We ran r2SCAN+SOC on zinc-blende GaSb (F-43m) (at 0.5 GPa) and found that its volume is 28.6 Å³ per atom. We ran DFT (r2SCAN) on KTl (R32) and found that its net magnetic moment is 0.00 μB per atom. Measurements on HCl (Cmc21) find a density of 1.507 g/cm³ (rhombic, 81 K). When HCl (Cmc21) is calculated with DFT (r2SCAN), the density is 1.53 g/cm³, the energy above competing phases is -531 meV/atom and the cohesive energy is 2.40 eV/atom. When CsMnAu4Zn3 (Cm) is calculated with DFT (r2SCAN), the bulk modulus is 67 GPa. We ran r2SCAN+rVV10 on La2OsI2 (P-3m1) and found that its density is 6.92 g/cm³, its energy above competing phases is 249 meV/atom and its cohesive energy is 4.89 eV/atom. We ran DFT (r2SCAN) on IrRhCu2 (P3m1) and found that its lowest optical phonon at the zone centre (negative if imaginary) is 79.20 cm⁻¹. When ScNb3Ru4 (R-3m) is calculated with DFT (r2SCAN), the density is 9.54 g/cm³, the cohesive energy is 6.47 eV/atom and the states at Fermi level is 0.81 per eV per atom. We ran r2SCAN+rVV10 on TaOF3 (Cmcm) and found that its lowest optical vibration is 83 cm⁻¹, its highest vibration at Γ, with the longitudinal shift is 1054 cm⁻¹ and its total width of the hyperbolic ranges is 687 cm⁻¹.